DFT results

Q: What does r2SCANh give for Y$_{2}$ZnO$_{4}$ (C2/m, #12)?
A: The mean atomic volume is 14.0 Å³ per atom.

Task: estimate the r²SCAN result for SrBaAsCl (R3m, #160).
Answer: mean atomic volume 34.0 Å³ per atom

Task: estimate the r²SCAN result for Tl$_{2}$AuF$_{8}$ (C2/m, #12).
Answer: mean atomic volume 14.2 Å³ per atom

Q: What does LDA give for NiCu$_{3}$ (Cmmm, #65)?
A: The mean atomic volume is 10.7 Å³ per atom.